[HSE] orthorhombic MgSiN2 (space group Pna21): cell volume V = 169.1 Å³, number of formula units Z = 4
[r²SCAN] Pd9In2Ga (space group P4/mmm): cell volume V = 186.6 Å³, number of formula units Z = 1
[PET-OMat-S (machine-learned potential)] Sc4GaN5 (space group I4/m): cell volume V = 225.1 Å³, number of atoms in the cell = 20
[r²SCAN] Pb16Zn4Ti3GeNb8O48 (space group Cm): cell volume V (160 atoms) = 2168 Å³
[PET-OMat-S (machine-learned potential)] AgLi (space group P4/mmm): cell volume V (2 atoms) = 32.20 Å³
[PET-OMAD-S (machine-learned potential)] layered LiRhO2 (space group R-3m): cell volume V (hexagonal axes, Z = 3) = 111.8 Å³
[MACE-MPA-0 (machine-learned potential)] Cu3Sn (space group P63/mmc): cell volume V (Z = 2) = 116.0 Å³
[GFN1-xTB (tight binding)] In5AlN6 (space group R3): cell volume V (hexagonal axes, 36 atoms) = 594.2 Å³, volume per atom = 16.50 Å³
[rev-vdW-DF2] TmZn (space group Pm-3m): cell volume V = 42.40 Å³, number of atoms in the cell = 2
[r²SCAN+rVV10] Ag2InS2I (space group I-4m2): cell volume V (12 atoms) = 325.2 Å³
[Stillinger-Weber (force field)] Cd3ZnSe4 (space group P21): cell volume V = 422.1 Å³, number of atoms in the cell = 16
[GGA-PBE] Ni3Cu4Al8 (space group Pm-3m): cell volume V (Z = 1) = 199.9 Å³
[GGA-PBEsol] GaAl2N3 (space group P63mc): cell volume V (12 atoms) = 129.3 Å³
[GGA-PBE] TiMoN2 (space group P63/mmc): cell volume V = 79.26 Å³, number of formula units Z = 2
[r²SCAN] SrCo2H6 (space group Pmma): cell volume V = 161.5 Å³, number of formula units Z = 2
[GGA-PBE] boron nitride (BN) (space group F-43m): cell volume V (Z = 4) = 47.66 Å³, volume per atom = 5.957 Å³
[GGA-PBE] TiZn2 (space group P63/mmc): cell volume V = 182.2 Å³, number of formula units Z = 4
[SevenNet-l3i5 (machine-learned potential)] TiMoC (space group R3m): cell volume V (hexagonal axes) = 114.1 Å³, number of formula units Z = 3
[GGA-PBE] Cs4Rb3GdO5 (space group R3): cell volume V (hexagonal axes) = 1218 Å³, number of atoms in the cell = 39
[r²SCAN] ZrTiMnAl3 (space group P63mc): cell volume V = 199.0 Å³, number of formula units Z = 2
[r²SCAN] CeB2C2 (space group P4/mbm): cell volume V = 110.9 Å³, number of atoms in the cell = 10, volume per atom = 11.09 Å³
[r²SCAN] CoAlGe (space group P42/mmc): cell volume V (Z = 2) = 86.42 Å³
[LDA] Ga4N2AsSb (space group P3m1): cell volume V (Z = 1) = 134.1 Å³
[LDA] Pb3SnHgTe5 (space group R3m): cell volume V (hexagonal axes) = 924.6 Å³, number of atoms in the cell = 30, volume per atom = 30.82 Å³
[GGA-PBEsol] AgBSi (space group P63/mmc): cell volume V = 82.51 Å³, number of atoms in the cell = 6
[r²SCAN+rVV10] Ca3GeSe4 (space group R3m): cell volume V (hexagonal axes, Z = 3) = 614.2 Å³
[r²SCAN] NaPtGe (space group I-42m): cell volume V (Z = 8) = 472.1 Å³
[r²SCAN+rVV10] Ca3NF3 (space group Pm-3m): cell volume V (Z = 1) = 107.7 Å³
[r²SCAN] MgGa2 (space group I4/mmm): cell volume V (Z = 2) = 109.8 Å³, volume per atom = 18.30 Å³
[MACE-MPA-0 (machine-learned potential)] La2TiNiO6 (space group Fm-3m): cell volume V (Z = 4) = 488.1 Å³
[GGA-PBEsol] CsRbIn2BrCl5 (space group Imm2): cell volume V = 661.1 Å³, number of formula units Z = 2
[GGA-PBE] H2TaNbO6 (space group R-3): cell volume V (hexagonal axes) = 272.4 Å³, number of formula units Z = 3, volume per atom = 9.080 Å³